Within r2SCAN meta-GGA, Na₂CaCl₄ (sodium calcium chloride) (C2/m, No. 12) is found to have a mean distance from the Na site to its 4 nearest neighbours of 2.739 Å.